DFT results

## HfNbCoSi₂ [I4̄m2, no. 119]
LDA results
unit cell volume (10 atoms): 149.4 Å³

## SnSe3 [P4/nmm]
MS2 results
unit cell volume: 204.6 Å³
number of formula units Z: 2
volume per atom: 25.58 Å³